| formula | symmetry | theory | cell volume [Å³] | number of atoms in the cell |
|---|---|---|---|---|
| Ba3Zn2P4 | C2/m | PET-OMAD-S (machine-learned potential) | 449.8 | 18 |